formula  symmetry  case  functional  result
Ni<sub>0.875</sub>Mg<sub>0.125</sub>WO<sub>4</sub>  P2/c, #13  random mixed crystal  r2SCAN+U  mean sizes of spin moments in atomic spheres (Ni) 1.71 μB
Zn0.938Cr0.062O  P63mc  random alloy  r2SCAN meta-GGA  mean sizes of spin moments in atomic spheres (Cr) 2.62 μB